Simulation summary

CrB-type YSi (space group Cmcm), Y 3d core level, reference: yttrium, in space group 194 | r2SCAN meta-GGA | Fermi-referenced EB: 155.60 eV | core-level shift: -0.20 eV | initial-state core-level shift: -0.39 eV | final-state contribution to the core-level shift: 0.19 eV
Ta4CN3 (space group Pm-3m), C 1s core level | HSE06 hybrid DFT | Fermi-referenced EB: 283.00 eV
D0a NbPt₃, 3d core orbital of niobium, reference: niobium, in space group 229 | r2SCAN meta-GGA | Fermi-referenced EB: 204.17 eV | core-level shift: 1.87 eV | initial-state core-level shift: 1.93 eV | final-state contribution to the core-level shift: -0.07 eV
PdF₃ (space group R3̄c, #167), 3d core orbital of palladium, reference: palladium, in space group 225 | r2SCAN meta-GGA | Fermi-referenced EB: 336.32 eV | core-level shift: 1.24 eV | initial-state core-level shift: 1.76 eV | final-state contribution to the core-level shift: -0.52 eV
γ-MoC (space group P-6m2), Mo 3d5/2 core level | HSE06 hybrid DFT | Fermi-referenced EB: 226.86 eV
Ca5Zn3 (space group I4/mcm), Zn 2p core level, reference: zinc, in space group 194 | r2SCAN meta-GGA | Fermi-referenced EB: 1021.19 eV | core-level shift: -0.61 eV | initial-state core-level shift: -0.39 eV | final-state contribution to the core-level shift: -0.22 eV
Ti₅Se₄ (space group I4/m, #87), 3d core orbital of selenium, reference: 2H-NbSe2, in space group 194 | r2SCAN meta-GGA | Fermi-referenced EB: 54.72 eV | core-level shift: 1.62 eV | initial-state core-level shift: 1.36 eV | final-state contribution to the core-level shift: 0.26 eV